Simulation summary

We ran Meep, on r2SCAN on Ho5GaS4 (space group I4/m) and found that its ER of the wire-grid polarizer (WGP) at 365 nm is 14.5 dB and its WGP transmission T (λ = 365 nm) is 64 %.
When tetragonal PrSF (space group P4/nmm) (at 600 K) is calculated with DFT-r2SCAN, the lattice thermal conductivity (κ<sub>l</sub>) along [100] is 2.8 W/(m·K), the lattice thermal conductivity along the b axis is 2.8 W/(m·K) and the lattice thermal conductivity along [001] is 2.5 W/(m·K).
We ran HSE06 with spin–orbit coupling on Sb2S3 (space group C2/m) and found that its Seebeck coefficient S (undoped, DOS scattering, 900 K) is -814 μV/K.
When monoclinic RbGaH<sub>3</sub> (space group P2<sub>1</sub>/c) is calculated with DFT-r2SCAN, the calculated density is 2.81 g/cc, the decomposition energy (negative if stable) is 12 meV atom⁻¹ and the cohesive energy is 2.39 eV/atom.
When AlB2-type chromium diboride is calculated with DFT-HSE06, the magnetization M is 0.8 Bohr magnetons per atom.
When orthorhombic Fe<sub>5</sub>Al<sub>6</sub> (123) (space group Immm) (top layer Fe<sub>2</sub>Al<sub>3</sub>, then Fe) is calculated with DFT-r2SCAN, the local magnetic moment of the topmost Fe atoms is 2.61 μ_B.
We ran PET-OMat-S (machine-learned potential) on tetragonal Nb<sub>2</sub>IrPt<sub>5</sub> (space group I4/mmm) (-3% uniaxial strain along [100]) and found that its mean atomic volume is 16 Å³ per atom.
We ran DFT-PBE on hexagonal Lu<sub>5</sub>Ge<sub>3</sub> (space group P6<sub>3</sub>/mcm) and found that its mean atomic volume is 23 Å³ per atom.
When perovskite YGaO<sub>3</sub> (space group Pnma) (no spin) is calculated with r2SCAN+U, the formation energy per atom is -3.1 eV/atom.
When Tl3Ba2US6 (space group C2/m) is calculated with r2SCAN+rVV10, the elastic constant C<sub>11</sub> is 71.4 GPa, the elastic constant C<sub>12</sub> is 24.3 GPa, the elastic constant C<sub>13</sub> is 27.0 GPa, the elastic constant C<sub>22</sub> is 60.2 GPa, the elastic constant C<sub>23</sub> is 20.2 GPa and the elastic constant C<sub>33</sub> is 47.8 GPa.
When triclinic C<sub>15</sub>H<sub>9</sub>I<sub>2</sub>N (space group P-1) is calculated with r2SCAN+rVV10, the calculated min. direct gap is 2.84 eV and the calculated E<sub>gap</sub> with SO coupling is 2.73 eV.
We ran DFT-r2SCAN on orthorhombic Na<sub>3</sub>Al<sub>2</sub>(PO<sub>4</sub>)<sub>2</sub>F<sub>3</sub> (space group Cmc2<sub>1</sub>) and found that its electron DOS mass m<sub>de</sub> is 0.54 m0, its conduction band effective density of states N<sub>c</sub> at room temperature is 9.9e+18 cm⁻³, its energy distance from the lowest conduction band to the next is 1.68 eV, its hole effective mass is 2.7 m0, its m<sub>h</sub>* (DOS) is 4.9 m0 and its effective density of states at the valence band edge at room temperature is 2.7e+20 cm⁻³.